DFT results

compound & space group & functional & result & measured \\
\hline
AgBSe2 & P-1 & r²SCAN+rVV10 & constant-volume heat capacity at 50 K 38.0 J/(mol K); constant-volume heat capacity at 100 K 60.0 J/(mol K); constant-volume heat capacity at 200 K 77.6 J/(mol K); constant-volume heat capacity at 298 K 85.6 J/(mol K); constant-volume heat capacity at 600 K 95.2 J/(mol K); constant-volume heat capacity at 1000 K 98.0 J/(mol K) & - \\
SnCdAs₂ & P4̄m2 & PET-OMAD-S (machine-learned potential) & wavenumber of the lowest-lying optical phonon at the Brillouin zone centre (negative if imaginary) 45.89 cm^-1; isotropically averaged linear thermal expansion coefficient (TEC) at 300 K 2.951 ppm/°C; Grüneisen parameter at 300 K 0.333; molar heat capacity at constant pressure and 300 K 95.44 J/(mol K); entropy (298.15 K) 160.68 J/(mol K) & SnCdAs2 (I-42d): linear thermal expansion coefficient 4.7 10⁻⁶/K (300 K), heat capacity 97.6 J/(mol K), standard entropy 173.3 J/(mol K) \\
Co2CuGe2 & Pmma & r²SCAN+DMFT at 600 K with a fixed double counting & relative DMFT spectral weight of the magnetic ions at the poorer gap edge (taken as 0 for no gap or a gap set by a wide band) 0.00 %; electronic heat capacity coefficient by DMFT 10.65 mJ/(mol K²) & - \\
FeMo₅W₆ & P1̄ & r2SCAN meta-GGA & ΔE_hull 64 meV/atom; cohesive energy of the solid 6.66 eV/atom; D(E_F) 0.41 per eV per atom; Sommerfeld constant without mass enhancement 11.8 mJ/(mol K²); ρ_calc 14.59 g cm⁻³; spin-orbit-corrected formation energy per atom 0.065 eV/atom & - \\
GaFe₃N & Cmcm & r2SCAN meta-GGA & ΔE_hull 218 meV/atom; cohesive energy of the solid 4.37 eV/atom; D(E_F) 0.48 per eV per atom; Sommerfeld constant without mass enhancement 5.60 mJ/(mol K²); ρ_calc 7.49 g cm⁻³ & - \\
La2Y7 & P-31m & r2SCAN meta-GGA & cohesive energy of the solid 4.03 eV/atom; D(E_F) 1.06 per eV per atom; Sommerfeld constant without mass enhancement 22.50 mJ/(mol K²); ρ_calc 4.80 g cm⁻³ & - \\
Cu₂Pd₂Ti & C2/m & r2SCAN meta-GGA & ΔE_hull 50 meV/atom; cohesive energy of the solid 4.51 eV/atom; D(E_F) 0.50 per eV per atom; Sommerfeld constant without mass enhancement 5.85 mJ/(mol K²); ρ_calc 9.43 g cm⁻³ & - \\
Ag₂Ni₄Si₇ & C2/m & r2SCAN meta-GGA & ΔE_hull 36 meV/atom; cohesive energy of the solid 4.67 eV/atom; D(E_F) 0.15 per eV per atom; Sommerfeld constant without mass enhancement 4.4 mJ/(mol K²); ρ_calc 5.97 g cm⁻³ & - \\
CuBa₂PO & P2₁/m & r2SCAN meta-GGA & constant-volume heat capacity at 50 K 45.0 J/(mol K); constant-volume heat capacity at 100 K 83.0 J/(mol K); constant-volume heat capacity at 200 K 109.5 J/(mol K); constant-volume heat capacity at 298 K 117.5 J/(mol K); constant-volume heat capacity at 600 K 123.0 J/(mol K); constant-volume heat capacity at 1000 K 124.0 J/(mol K) & - \\
Al₂GaYN₄ & Cm & GGA-PBEsol & wavenumber of the lowest-lying optical phonon at the Brillouin zone centre (negative if imaginary) 121.6 cm^-1; direction-averaged optical dielectric constant 5.882; isotropically averaged linear thermal expansion coefficient (TEC) at 300 K 3.346 ppm/°C; Grüneisen parameter at 300 K 0.682; molar heat capacity at constant pressure and 300 K 141.76 J/(mol K); entropy (298.15 K) 127.36 J/(mol K) & - \\
Rh₂Mn₂Ba₂As₃P & C2 & PBEsol+DMFT & electronic specific heat coefficient 24.73 mJ/(mol K²) & - \\
Au₂AgIrBa₆ & R3 & r2SCAN meta-GGA & ΔE_hull 35 meV/atom; cohesive energy of the solid 3.33 eV/atom; D(E_F) 0.54 per eV per atom; Sommerfeld constant without mass enhancement 12.6 mJ/(mol K²); ρ_calc 5.91 g cm⁻³; spin-orbit-corrected formation energy per atom -0.406 eV/atom & - \\
Hf2Ni3IrSi4 & P-4m2 & r2SCAN meta-GGA & ΔE_hull 21 meV/atom; cohesive energy of the solid 6.06 eV/atom; D(E_F) 0.30 per eV per atom; Sommerfeld constant without mass enhancement 7.0 mJ/(mol K²); ρ_calc 10.12 g cm⁻³; spin-orbit-corrected formation energy per atom -0.809 eV/atom & - \\
Sn₄AuPt₃Y₂ & P4̄m2 & r2SCAN meta-GGA & ΔE_hull 126 meV/atom; cohesive energy of the solid 4.93 eV/atom; D(E_F) 0.37 per eV per atom; Sommerfeld constant without mass enhancement 8.8 mJ/(mol K²); ρ_calc 10.8 g cm⁻³; spin-orbit-corrected formation energy per atom -0.744 eV/atom & - \\
trirutile Fe₂TeO₆ & - & r²SCAN+U & vibrational contribution to the entropy at 50 K 4.5 J/(mol K); vibrational contribution to the entropy at 100 K 27.0 J/(mol K); vibrational contribution to the entropy at 200 K 89.1 J/(mol K); vibrational contribution to the entropy at 298 K 147.6 J/(mol K); vibrational contribution to the entropy at 600 K 279.0 J/(mol K); vibrational contribution to the entropy at 1000 K 387.9 J/(mol K) & - \\
In₁₀CdCo₅ & P2/m & PBEsol, harmonic, at constant volume & harmonic C_v(298 K) from PBEsol 382 J/(mol K) & - \\